DFT results

Q: What does r2SCAN meta-GGA give for Pd4Pt5Cu (P4/mmm)?
A: The reflectance at 450 nm is 68 %, the reflectance at 550 nm is 73 %, the reflectance at 633 nm is 77 % and the reflectance at 650 nm is 77 %.

Q: What does r2SCAN meta-GGA give for CrFeIr6 (P4/mmm)?
A: The reflectance at 450 nm is 70 %, the reflectance at 550 nm is 68 %, the reflectance at 633 nm is 68 % and the reflectance at 650 nm is 68 %.

Task: estimate the r2SCAN meta-GGA result for Mo5GeB2 (I4/mcm).
Answer: reflectance at 450 nm 46 %, reflectance at 550 nm 52 %, reflectance at 633 nm 59 % and reflectance at 650 nm 61 %

Q: What does r2SCAN meta-GGA give for PaRu3Ga2 (P-3m1)?
A: The reflectance at 450 nm is 51 %, the reflectance at 550 nm is 51 %, the reflectance at 633 nm is 51 % and the reflectance at 650 nm is 51 %.

Q: What does r2SCAN meta-GGA give for Ni3Cu (R-3m)?
A: The reflectance at 450 nm is 58 %, the reflectance at 550 nm is 64 %, the reflectance at 633 nm is 68 % and the reflectance at 650 nm is 69 %.

Q: What does r2SCAN meta-GGA give for LaNi2Al2 (P4/nmm)?
A: The reflectance at 450 nm is 51 %, the reflectance at 550 nm is 56 %, the reflectance at 633 nm is 61 % and the reflectance at 650 nm is 60 %.

Task: estimate the r2SCAN meta-GGA result for Li2MgPd4Al (R-3m).
Answer: reflectance at 450 nm 57 %, reflectance at 550 nm 63 %, reflectance at 633 nm 65 % and reflectance at 650 nm 66 %

Task: estimate the r2SCAN meta-GGA result for CsCo2P2 (I4/mmm).
Answer: reflectance at 450 nm 31 %, reflectance at 550 nm 45 %, reflectance at 633 nm 46 % and reflectance at 650 nm 45 %

Q: What does r2SCAN meta-GGA give for Pd6AuAl2 (Fmmm)?
A: The reflectance at 450 nm is 52 %, the reflectance at 550 nm is 58 %, the reflectance at 633 nm is 62 % and the reflectance at 650 nm is 63 %.

Task: estimate the r2SCAN meta-GGA result for Al5S8 (F-43m).
Answer: reflectance at 450 nm 16 %, reflectance at 550 nm 13 %, reflectance at 633 nm 10 % and reflectance at 650 nm 10 %

Task: estimate the r2SCAN meta-GGA result for BaAlSi (P6_3/mmc).
Answer: reflectance at 450 nm 35 %, reflectance at 550 nm 36 %, reflectance at 633 nm 37 % and reflectance at 650 nm 36 %

Task: estimate the r2SCAN meta-GGA result for Cu2GaS3 (Imm2).
Answer: reflectance at 450 nm 17 %, reflectance at 550 nm 13 %, reflectance at 633 nm 7 % and reflectance at 650 nm 7 %

Q: What does r2SCAN meta-GGA give for LaScAgGa (F-43m)?
A: The reflectance at 450 nm is 48 %, the reflectance at 550 nm is 42 %, the reflectance at 633 nm is 50 % and the reflectance at 650 nm is 52 %.

Q: What does r2SCAN meta-GGA give for NiAu5Zn6 (Immm)?
A: The reflectance at 450 nm is 62 %, the reflectance at 550 nm is 58 %, the reflectance at 633 nm is 70 % and the reflectance at 650 nm is 72 %.

Task: estimate the r2SCAN meta-GGA result for Ti8C5 (R-3m).
Answer: reflectance at 450 nm 41 %, reflectance at 550 nm 43 %, reflectance at 633 nm 45 % and reflectance at 650 nm 47 %

Task: estimate the r2SCAN meta-GGA result for BaNi2Rh (R-3m).
Answer: reflectance at 450 nm 55 %, reflectance at 550 nm 57 %, reflectance at 633 nm 59 % and reflectance at 650 nm 60 %